Task: estimate the r2SCAN+rVV10 result for vacancy-ordered double perovskite K₂TiCl₆.
Answer: calculated E_gap 2.34 eV

Q: What does r2SCAN+D3(BJ) give for C6H9N3S2 [P21]?
A: The calculated E_gap is 2.30 eV.

Task: estimate the r²SCAN result for rhombohedral Ti₂NbC [R3̄m, no. 166].
Answer: calculated E_gap 0.00 eV

Q: What does HSE give for triclinic RbAg₂U₂S₆ [P1̄, no. 2]?
A: The calculated E_gap is 0.40 eV.

Task: estimate the PBEsol+DMFT result for tetragonal Mn₈Cr [I4/mmm, no. 139] (in the V₈Cr lattice).
Answer: calculated E_gap 0.00 eV

Q: What does HSE give for tetragonal Rb₂AsOF₅ [I4mm, no. 107] ((110) biaxial strain, ε_∥ = +1%, ε_⊥ = 0)?
A: The calculated E_gap is 5.47 eV.

Q: What does r2SCAN+rVV10 give for monoclinic YbBiCl₆ [C2, no. 5]?
A: The calculated E_gap is 0.33 eV.

Task: estimate the HISS result for a sheet of YInI6 [C2] (2 layers).
Answer: calculated E_gap 3.06 eV

Q: What does HSE give for NiPd2CuSn4 [C2/m] (-2.4% uniaxial strain along [001])?
A: The calculated E_gap is 0.00 eV.

Task: estimate the GGA-PBEsol result for rhombohedral CdZn₂S₃ [R3m, no. 160].
Answer: calculated E_gap 1.47 eV

Task: estimate the HSE result for a chemically disordered alloy of ZnSe₁₋ₓSₓ (x = 0.636) [F4̄3m, no. 216].
Answer: calculated E_gap 2.93 eV

Q: What does HSE give for AgGeSbO5 [C2/c]?
A: The calculated E_gap is 2.11 eV.

Q: What does HSE give for orthorhombic Cs₄Ag₂VPS₈ [F222, no. 22]?
A: The calculated E_gap is 2.16 eV.

Task: estimate the r2SCANh result for UTe15O48 [R-3].
Answer: calculated E_gap 2.82 eV

Task: estimate the HSE result for monoclinic Li₄VTe₃O₁₂ [P2, no. 3].
Answer: calculated E_gap 2.35 eV

Q: What does r2SCAN+rVV10 give for tetragonal BaZnBiAs [I4/mmm, no. 139]?
A: The calculated E_gap is 0.00 eV.